DFT results

r2SCAN predicts that Zn3Mg3La2Ge3 [P-62m] has a bulk modulus of 72 GPa.

r2SCAN gives NZP-type RbZr2As3O12 an electron effective mass m* of 5.40 m_e.

r2SCAN gives IrRh2Fe [I-4m2] a N_3d(EF) of Fe in states/(eV·Fe atom) of 0.54, a N_4d(EF) of Rh in states/(eV·Rh atom) of 0.66 and a N_5d(EF) of Ir in states/(eV·Ir atom) of 0.72.

HSE06 with spin–orbit coupling predicts that holes in TeSe [P1] has a Seebeck coefficient α for a doping density of 1e+18/cm³ at 600 K of 594 μV/K, a Seebeck coefficient α for a doping density of 1e+19/cm³ at 600 K of 398 μV/K, a Seebeck coefficient α for a doping density of 1e+20/cm³ at 600 K of 223 μV/K and a Seebeck coefficient α for a doping density of 1e+21/cm³ at 600 K of 81 μV/K.